Simulation summary

[DFT-r2SCAN] AlPO4 (Ima2): electron effective mass = 0.63 m_0